formula & symmetry & method & result \\
\hline
HfSTe & P3m1 & rVV10 & unit cell volume 404.6 Å³; number of atoms in the cell 15; volume per atom 26.97 Å³ \\
BaSrZn$_4$O$_6$ & C2/m & DFT (PBEsol) & unit cell volume 336.1 Å³; number of atoms in the cell 24 \\
GaAlN2 & P3m1 & DFT (PBEsol) & unit cell volume 43.68 Å³; number of formula units Z 1 \\
yttrium iron garnet (YIG) & - & r2SCAN meta-GGA & cell volume 1912 Å³; number of atoms in the cell 160; volume per atom 11.95 Å³ \\
ordered Sr$_{0.75}$Ca$_{0.25}$Se$_2$ & P2 & SG4 & cell volume 325.8 Å³; number of atoms in the cell 12 \\
MgCu$_2$Zn$_2$ & R$\bar{3}$m & r2SCAN meta-GGA & unit-cell volume (hexagonal axes) 204.9 Å³; number of formula units Z 3 \\
TaVN$_2$ & Pmm2 & DFT (PBE) & unit cell volume (Z = 1) 39.51 Å³ \\
RbYS2 & R-3m & DFT (PBEsol) & unit cell volume (hexagonal axes) 318.3 Å³; number of atoms in the cell 12 \\
SrBi$_2$Se$_6$ & P$\bar{3}$1m & MACE-MPA-0 (machine-learned potential) & volume of the conventional unit cell (Z = 1) 293.7 Å³ \\
ScTi$_3$P$_2$ & I4mm & r2SCAN meta-GGA & unit cell volume 187.4 Å³; number of formula units Z 2 \\
yttrium oxyiodide & P4/nmm & r2SCAN meta-GGA & volume of the conventional unit cell 148.0 Å³; number of atoms in the cell 6 \\
Ga$_2$TeSe & R3m & CHGNet 0.3.0+D3(BJ) (machine-learned potential) & unit cell volume (hexagonal axes) 316.5 Å³; number of formula units Z 3; volume per atom 26.37 Å³ \\